First-principles data

FeIr4In3 in P4/mmm, tetragonal, ε_biax = +2.4% in the (001) plane, all other strains zero by r2SCAN -> magnetic moment per atom 0.58 μB/atom
TaFeRhZn(110) surface in F-43m, cubic, 6.4 Å thick film by PBEsol (remark: doubtful) -> magnetic moment per atom 0.19 μB/atom
Cs2MnP2O7 in Pnma, orthorhombic by r²SCAN+U -> magnetic moment per atom 0.00 μB/atom
PtSiO4 in P-1, triclinic by r2SCAN -> magnetic moment per atom 0.00 μB/atom
CrGe3 in Cmmm by r2SCAN -> magnetic moment per atom 0.01 μB/atom
Cu2AsO4 in P-1, triclinic by r²SCAN+U -> magnetic moment per atom 0.00 μB/atom
Y2CoIrZn in Imm2 by r2SCAN -> magnetic moment per atom 0.00 μB/atom
Sc6Sn2O in Fm-3m, cubic by r2SCAN -> magnetic moment per atom 0.50 μB/atom
Co4IrAl5 in P4/mmm, tetragonal by r2SCAN -> magnetic moment per atom 0.00 μB/atom
NpCu4Al8 in I4/mmm, tetragonal by r2SCAN -> magnetic moment per atom 0.00 μB/atom
Rb5Pa3Te8 in R-3m, rhombohedral by r²SCAN+rVV10 -> magnetic moment per atom 0.00 μB/atom
HfPd2Au in I4/mmm, tetragonal by r2SCAN -> magnetic moment per atom 0.00 μB/atom
VHf2Se6 in P-31m, trigonal by r²SCAN+rVV10+SOC -> magnetic moment per atom 0.13 μB/atom
Sn3SbTe2 in Immm, orthorhombic by r²SCAN+rVV10 -> magnetic moment per atom 0.00 μB/atom
Sb3AsS6 in Pmc21, orthorhombic by HSE06+D3 -> magnetic moment per atom 0.00 μB/atom
KAcCoO4 in P21/m, monoclinic by r²SCAN+U -> magnetic moment per atom 0.00 μB/atom